First-principles data

Calculations on Ta₂TiW₃ intermetallic (Cmmm) with DFT-PBEsol yield a unit cell volume of 194.7 Å³ and a number of atoms in the cell of 12.
With MACE-MPA-0 (machine-learned potential), we obtain for Cu2TaNbS6 (Pmc21) a unit cell volume of 413.1 Å³, a number of formula units Z of 2 and a volume per atom of 20.66 Å³.
With DFT-r2SCAN, we obtain for hafnium nitride (HfN) (P6₃/mmc) a unit cell volume of 93.04 Å³ and a number of formula units Z of 4.
With DFT-r2SCAN, we obtain for Hf2ZnSi (P21/m) a unit cell volume of 141.1 Å³, a number of formula units Z of 2 and a volume per atom of 17.63 Å³.
With DFT-HSE06, we obtain for ZnIn₂SeS₃ (Cm) a unit cell volume (14 atoms) of 351.3 Å³.
Calculations on TiNbN2 (I41/amd) with PET-OMAD-S (machine-learned potential) yield a unit cell volume (16 atoms) of 159.0 Å³.
Calculations on rubidium gallium telluride (RbGaTe₂) (I4/mcm) with CAM-B3LYP yield a unit cell volume (16 atoms) of 578.8 Å³ and a volume per atom of 36.18 Å³.
With DFT-r2SCAN, we obtain for Ge₃Hf₃N₈ (P-6) a unit cell volume of 204.1 Å³, a number of formula units Z of 1 and a volume per atom of 14.58 Å³.
With DFT-PBEsol, we obtain for InTeO3H (P-1) a unit cell volume (Z = 2) of 172.0 Å³.
Calculations on Hf2Ta (P-3m1) with DFT-PBEsol yield a unit cell volume (Z = 2) of 123.3 Å³.
With MACE-MPA-0 (machine-learned potential), we obtain for Sc₃Ni₂Cu intermetallic (P-3m1) a unit cell volume (12 atoms) of 197.5 Å³.
Calculations on SrTeO3 (C2/c) with r2SCANh yield a unit cell volume of 3018 Å³ and a number of atoms in the cell of 160.